Simulation summary

HSE predicts that EuSbO2I [Cmcm] has a calculated E_g (direct) of 2.20 eV.
r²SCAN gives BaCaH4 [P2_1/c] a density of 3.30 g/cm3, an energy relative to competing phases of 28 meV per atom and a cohesive energy of 2.87 eV per atom.